Computed values

r2SCAN predicts that KAgC2 (space group P4/mmm) has a cell volume V (4 atoms) of 95.70 Å³ and a volume per atom of 23.92 Å³.
PET-OMat-S (machine-learned potential) predicts that Cr3FeCo4 (space group Pmm2) has a unit-cell volume (8 atoms) of 85.07 Å³.